Computed values

r2SCAN+rVV10 with HSE06 band edges run on 2H-MoS2, Fe_i finished: zero-phonon line energy E_ZPL for capture of a hole by the defect with charge 0 = 0.84 eV, relaxation energy for hole capture in charge state 0 = 0.16 eV, average phonon energy ⟨ħω⟩ for hole trapping at a defect of charge 0 = 42 meV, lower limit of the Huang-Rhys parameter for hole capture at q = 0 = 3.8, crossing-point barrier for nonradiative multiphonon hole capture by the center in charge state 0 = 0.72 eV, PL peak position for radiative hole capture by the 0 charge state = 0.68 eV